Simulation summary

| crystal | space group | method | lowest optical phonon at the zone centre (negative if imaginary) [cm⁻¹] |
|---|---|---|---|
| Ba<sub>2</sub>LaCoO<sub>6</sub> | Fm-3m, No. 225 | MACE-MPA-0 (machine-learned potential) | 59.35 |